Simulation summary

r²SCAN+rVV10 predicts that AgCuMg6 (I4/mmm) (remark: doubtful: it includes the strain energy of another functional's geometry) has a formation energy per atom of -0.05 eV per atom.